DFT results

We ran r²SCAN shifted to the HSE06 gap on tetragonal Rb₂RaTa₂O₇ (I4/mmm, #139) and found that its ordinary refractive index at 589 nm is 2.02 and its refractive index at 589 nm for light polarized along c is 2.05.
We ran r²SCAN on the tetragonal Ba₄SrSn₅O₁₅(101) surface (P4/mmm, #123) (remark: may be polar) and found that its surface energy is 1.44 J m-2.
When Cs2AgF3 (Immm) is calculated with r²SCAN (remark: doubtful), the orientationally averaged effective hole mass (harmonic average) is 4.828 m0.
When a Sb-on-Te substitution in rock-salt barium monotelluride (Fm3̄m, #225) (Δμ at the growth limit of lowest defect ΔH_f) is calculated with r²SCAN+rVV10 with HSE06 band edges, the defect formation energy with E_F halfway between the VBM and CBM is 0.83 eV.
We ran r²SCAN on hexagonal Dy₃NiGaSe₇ (P6₃, #173) (remark: 4f moments left out) and found that its maximum local moment m_max is 1.33 μ_B, its net magnetization is 0.00 T and its energy of the lowest non-ferromagnetic order relative to the ferromagnetic state is -30 meV per magnetic atom.
When trigonal CsTlNiBr₆ (P312, #149) is calculated with r²SCAN+U+rVV10, the magnitude of the Br quadrupole coupling constant is 189 MHz and the highest pure quadrupole resonance frequency of bromine is 103 MHz.
When tetragonal BaPtSb (I4₁md, #109) is calculated with r²SCAN+rVV10, the rigidity modulus is 29.3 GPa, the modulus of elasticity is 77.3 GPa, the transverse contraction ratio is 0.32, the ρ is 8.77 g/cc, the bulk modulus is 69.8 GPa and the A_U is 0.10.
We ran LDA on monoclinic Co₂Pt₂Ni₃ (Cm, #8) and found that its magnetic moment per atom is 0.88 μ_B/atom.